| Compound | Symmetry | Functional | Result |
|---|---|---|---|
| rutile RuO2 | - | DFT (PBE) | cell volume 63.81 Å³; number of formula units Z 2 |
| t-Se | - | PET-OMat-S+D3(BJ) (machine-learned potential) | conventional cell volume (3 atoms) 75.89 Å³; volume per atom 25.30 Å³ |
| Sc-Pt-Ni-Zn compound ScPtNiZn | F222 | HISS | unit cell volume (16 atoms) 233.8 Å³ |
| GaIn4P2Sb3 | Cm | PET-MAD-S 1.6 (machine-learned potential) | volume of the unit cell 597.8 Å³; number of formula units Z 2 |
| cobalt arsenide (CoAs2) | Pbca | r2SCAN meta-GGA | unit-cell volume 365.5 Å³; number of formula units Z 8 |
| Bi3Sb3WO12 | R3 | MS0 | volume of the conventional unit cell (hexagonal axes, 57 atoms) 891.7 Å³ |
| sodium scandium silver phosphide (NaScAg2P2) | P-62m | DFT (PBE) | unit cell volume 332.0 Å³; number of atoms in the cell 18 |
| ZnAlON | Pca2_1 | r²SCAN+rVV10 | volume of the unit cell 175.0 Å³; number of formula units Z 4 |